Calculated properties

| formula | symmetry | case | theory | remark | defect formation energy of the +1 charge state for E_F at the valence band edge [eV] | defect formation energy of the -1 charge state for E_F at the valence band edge [eV] |
|---|---|---|---|---|---|---|
| ordered Mg0.25Cd0.75Te | Amm2 | In replacing Cd, Wyckoff 2a (0, 0, 0.5), at the chemical potential limit that most favors the defect | r2SCAN+rVV10 with HSE06 band edges | further charges may be stable | -0.91 | 2.84 |